Computed values

We ran r2SCAN meta-GGA on PtAgCu2 (space group R-3m) and found that its conventional cell volume (hexagonal axes) is 336.8 Å³ and its number of formula units Z is 6.